- InY$_3$C$_3$ (space group #51): r²SCAN absorption cross section per particle volume (C$_{abs}$/V) for a small sphere immersed in water, 400 to 700 nm 19 μm²/μm³, absorption cross section per particle volume (C$_{abs}$/V) for a small sphere immersed in water, 700 to 1350 nm 9.7 μm²/μm³
- Fe$_2$LaSr$_2$O$_7$ (space group #139): r²SCAN+U absorption cross section per particle volume (C$_{abs}$/V) for a small sphere immersed in water, 400 to 700 nm 4.6 μm²/μm³, absorption cross section per particle volume (C$_{abs}$/V) for a small sphere immersed in water, 700 to 1350 nm 14 μm²/μm³